Computed values

Formula & Symmetry & Theory & Result \\
\hline
rhombohedral TiTaNb$_2$Ir$_8$ & R3m, No. 160 & PBEsol & cell volume V (hexagonal axes) 569.1 Å³; number of atoms in the cell 36 \\
tetragonal YCu$_2$H & P4/nmm, No. 129 & PBE & cell volume V (8 atoms) 113.8 Å³; volume per atom 14.23 Å³ \\
LaZnSi & P-6m2 & r²SCAN & cell volume V 67.86 Å³; number of atoms in the cell 3 \\
half-Heusler ZrCoBi & - & HSE06 & cell volume V (Z = 4) 231.9 Å³; volume per atom 19.32 Å³ \\
AgPb & Pm-3m & PBE & cell volume V (Z = 1) 48.91 Å³ \\
orthorhombic Ba$_2$Pr$_3$Cu$_4$ & Immm, No. 71 & r2SCAN+rVV10 & cell volume V 544.5 Å³; number of formula units Z 2; volume per atom 30.25 Å³ \\
SrAgZn & Imm2 & r²SCAN & cell volume V (12 atoms) 295.6 Å³ \\
half-Heusler ScPtSb & - & PBEsol & cell volume V (Z = 4) 251.5 Å³ \\